[r2SCAN] Ta4PbO11 (space group #155): conduction-band effective mass = 2.20 m0
[PBEsol] beryllium chromite (space group #62), temperature: 300: PBEsol-BTE ratio of four-phonon to total scattering for heat-transporting modes at T = 300 K = 3.1 %, phonon mean free path at 50% cumulative lattice thermal conductivity at 300 K (BTE, PBEsol) = 122.1 nm